Compound & Space group & Functional & Remark & Direct absorption onset at α = 1 μm⁻¹ [eV] & Calculated absorption onset energy minus bandgap [eV] & Direct absorption onset at α = 10 μm⁻¹ [eV] & Coefficient of direct absorption for 589 nm light [per μm] & Ideal solar cell efficiency η (thickness L = 0.5 μm, direct absorption) [%] \\
\hline
XeF$_{2}$ & I4/mmm & r²SCAN+rVV10 shifted to the HSE06 gap & - & 4.73 & 0.45 & 6.43 & 0.00 & 0.0 \\
BeSeO$_{4}$·4H$_{2}$O & Cmce & r²SCAN+rVV10 shifted to the HSE06 gap & - & 7.13 & 0.79 & 7.70 & 0.00 & 0.0 \\
CaHfTi2O7 & P-1 & r²SCAN shifted to the HSE06 gap & - & 4.68 & 0.05 & 4.98 & 0.00 & 0.0 \\
C$_{10}$H$_{8}$Cl$_{2}$CuN$_{2}$ & C2/c & r²SCAN+rVV10 shifted to the HSE06 gap & - & 3.72 & 0.55 & 4.25 & 0.00 & 0.8 \\
matlockite-type BiOCl & - & r²SCAN shifted to the HSE06 gap + spin-orbit coupling & - & 3.86 & 0.62 & 4.29 & 0.00 & 0.2 \\
LaPmO2Br2 & P4mm & r²SCAN+rVV10 shifted to the HSE06 gap & 4f levels left out & 5.88 & 0.53 & 6.33 & 0.00 & 0.0 \\
K$_{2}$BeMnCl$_{6}$ & R32 & r²SCAN+U+rVV10 shifted to the HSE06 gap & - & 5.57 & 0.61 & 6.59 & 0.00 & 0.0 \\
MgInCrO4 & P4122 & r²SCAN+U shifted to the HSE06 gap & - & 4.02 & 0.61 & 4.70 & 0.00 & 0.2 \\
NH4PbCl3 & R3 & r²SCAN shifted to the HSE06 gap & - & 3.76 & 0.25 & 4.08 & 0.00 & 0.3 \\
Y$_{11}$Nb$_{3}$O$_{24}$ & P1 & r²SCAN shifted to the HSE06 gap & - & 4.88 & 0.07 & 5.32 & 0.00 & 0.0 \\
C6H6N4O8 & P-1 & r²SCAN+rVV10 shifted to the HSE06 gap & - & 4.63 & 0.08 & 5.05 & 0.00 & 0.0 \\
KTl$_{2}$InF$_{6}$ & I4/m & r²SCAN shifted to the HSE06 gap & - & 5.47 & 0.29 & 5.59 & 0.00 & 0.0 \\